Calculated properties

Formula; Space group; Functional; ΔEf [eV/atom]
Ba2NbO4; P4/mmm; r2SCAN; -3.02
Cs₂HPO₄·2H₂O; P2₁/c; r2SCAN; -1.72
La₂PtP₂; P6₃/mmc; PBEsol; -1.47
TiAg₂; P3̄m1; optB86b-vdW; 0.07
HfScZnGa; F4̄3m; MS-B86bl; -0.40
YPt₂Al; P6₃/mmc; r2SCAN; -1.26
Nb₂V₂Cr₆CoNi; P2/m; HSE06; 0.65
CsCrV2O7; P2/c; r2SCAN; -2.52
CaIrAs; P6̄m2; rMS-RPBEl; -0.64
K₂NaY₂(AsO₄)₃; I4₁/acd; HSE06; -2.20
Sr₃Au₂In₄; C2/m; r2SCAN; -0.69
BaAu2ZnSn; I-4m2; r2SCAN; -0.57
tilasite (CaMgAsO₄F); -; r2SCAN; -2.73
Cu₂SnO₅; P2₁/c; r²SCAN+rVV10; -1.09
Au₂IBr; P2/c; r²SCAN+rVV10; -0.05
La₂Zn₂Ga; Cmmm; r2SCAN; -0.46